According to r2SCAN+rVV10 with HSE06 band edges, the hexagonal WSe2(0001)/fluorite-type UN2(111) interface has a valence band lineup (film measured from the substrate) of 0.740 eV and a conduction band lineup (film measured from the substrate) of 0.812 eV.
According to r2SCAN+rVV10 with HSE06 band edges, the tetragonal AgGaS2(101)/cubic ZnGa2O4(100) interface has a valence band lineup (film measured from the substrate) of 2.18 eV and a conduction band lineup (film measured from the substrate) of 0.03 eV.
At the r2SCAN+rVV10 with HSE06 band edges level, the tetragonal ZnSnP2(100)/tetragonal AlGaAs2(001) [zincblende (100)] interface, fit 2 (remark: not checked against measurements) shows a valence band lineup (film measured from the substrate) of -0.08 eV and a conduction band lineup (film measured from the substrate) of -0.11 eV.
At the r2SCAN+rVV10 with HSE06 band edges level, the orthorhombic Sc2Te3(001)/cubic InP(110) interface shows a valence band lineup (film measured from the substrate) of 0.84 eV and a conduction band lineup (film measured from the substrate) of -0.21 eV.